First-principles data

Calculations on TiFe2Co [F-43m] with r²SCAN yield a real part of the relative permittivity at 633 nm of 8.4 and an imaginary part of the dielectric constant at a wavelength of 633 nm of 26. With r²SCAN, we obtain for Sc6Ir5Ag [Immm] a real part of the relative permittivity at 633 nm of -6.6 and an imaginary part of the dielectric constant at a wavelength of 633 nm of 12. With r2SCAN+rVV10, we obtain for Y3ZrSb5 [P63/mcm] a real part of the relative permittivity at 633 nm of 4.5 and an imaginary part of the dielectric constant at a wavelength of 633 nm of 25. Calculations on BiP₂O₆ [No. 63] with r²SCAN yield a real part of the relative permittivity at 633 nm of 3.0 and an imaginary part of the dielectric constant at a wavelength of 633 nm of 0.05. With r²SCAN, we obtain for BaCu₂Sn [No. 166] a real part of the relative permittivity at 633 nm of -0.15 and an imaginary part of the dielectric constant at a wavelength of 633 nm of 14. Calculations on LaZnGeO [P4/nmm] with r²SCAN yield a real part of the relative permittivity at 633 nm of 8.4 and an imaginary part of the dielectric constant at a wavelength of 633 nm of 1.4. Calculations on Mg₃Pd₂In₂ [No. 166] with r²SCAN yield a real part of the relative permittivity at 633 nm of -4.6 and an imaginary part of the dielectric constant at a wavelength of 633 nm of 21. With r²SCAN, we obtain for Pt₈Cu₂Al [No. 12] a real part of the relative permittivity at 633 nm of -15 and an imaginary part of the dielectric constant at a wavelength of 633 nm of 30.